Calculated properties

Q: What does r2SCAN meta-GGA give for the MoNi3–3C-SiC(001) interface?
A: The interface energy is 1.01 J/m².

Task: estimate the PBEsol+DMFT at 600 K with a fixed double counting result for VTaS6 (space group P-1) (double counting: fixed, bands: pbesol, kelvin: 600).
Answer: magnetic ions' share of the states at the poorer edge of the gap by DMFT, taken as 0 if there is no gap or a wide band sets it 0.00 %

Q: What does r²SCAN+rVV10 give for a (10-12) slab of AgBaSb (space group P6_3/mmc) (top layer AgSb, then 2 Ba)?
A: The empty surface states below conduction bottom is 0.11 eV and the tensile surface stress averaged over directions is 0.1 N/m.

Task: estimate the r²SCAN+rVV10 result for vacancy-ordered double perovskite PdRb2Br6.
Answer: gap slope with pressure -119 meV/GPa, calculated gap slope with log volume 2.25 eV, calculated least direct gap slope with log volume 2.17 eV and hydrostatic bulk modulus 18.8 GPa

Task: estimate the HSE06 hybrid DFT result for PbS (space group Amm2) (+1.5% biaxial strain in the (001) plane).
Answer: lattice constant a 4.179 Å, lattice constant c 8.511 Å, density 5.910 g/cm³, mean distance to the nearest neighbour 2.746 Å, shortest distance from Pb to its first shell of neighbours 2.737 Å and longest distance from Pb to its first shell of neighbours 3.236 Å
Experimentally, unstrained PbS (galena, Fm-3m) has a density of 7.6 g/cm³.

Q: What does r²SCAN+rVV10 give for YSb2 (space group C2/m)?
A: The formation energy is -0.9 eV per atom.

Q: What does r²SCAN+rVV10 with HSE06 band edges give for vanadium at the Zn position in defect chalcopyrite Al2ZnTe4 (remark: further charges may be stable)?
A: The transition level above valence band (+1/0) is 0.85 eV, the transition level below conduction band (+1/0) is 1.59 eV, the transition level above valence band (0/-1) is 2.12 eV and the transition level below conduction band (0/-1) is 0.33 eV.

Q: What does r2SCAN meta-GGA give for KLaNi4P4 (space group P4/nmm)?
A: The formation energy is -0.8 eV per atom.